Computed values

Task: estimate the PBEsol result for orthorhombic Ti2Pt2AlAs in No. 31.
Answer: unit cell volume (12 atoms) 184.7 Å³

Q: What does PBEsol give for PtPdSi in Pnma?
A: The unit cell volume (12 atoms) is 171.4 Å³.

Q: What does SCAN+rVV10 give for cubic CdPb3S4 in No. 221?
A: The unit cell volume is 197.6 Å³, the number of atoms in the cell is 8 and the volume per atom is 24.70 Å³.

Task: estimate the r2SCAN result for monoclinic AlReO4 in No. 13.
Answer: unit cell volume (12 atoms) 114.2 Å³

Task: estimate the r2SCAN result for orthorhombic NbMoAs2 in No. 44.
Answer: unit cell volume 134.7 Å³ and number of formula units Z 2

Task: estimate the r2SCAN result for trigonal V2O2(CN2) in No. 164.
Answer: unit cell volume (7 atoms) 71.05 Å³

Q: What does PBEsol give for tetragonal TiRuCuSn in No. 119?
A: The unit cell volume (8 atoms) is 120.5 Å³.

Task: estimate the r2SCAN result for trigonal InAl2As3 in No. 156.
Answer: unit cell volume (6 atoms) 148.0 Å³ and volume per atom 24.67 Å³

Task: estimate the r2SCAN+D3(BJ)-ATM result for orthorhombic Zr2I5Cl in No. 38.
Answer: unit cell volume (16 atoms) 606.2 Å³ and volume per atom 37.89 Å³

Task: estimate the PET-OMat-S (machine-learned potential) result for monoclinic Sc2ZrTaN4 in No. 10.
Answer: unit cell volume 91.04 Å³ and number of atoms in the cell 8

Q: What does r2SCAN give for monoclinic HfTi2V3N6 in No. 12?
A: The unit cell volume (24 atoms) is 227.2 Å³.

Q: What does rev-vdW-DF2 give for TiO2-II?
A: The unit cell volume is 124.4 Å³, the number of atoms in the cell is 12 and the volume per atom is 10.36 Å³.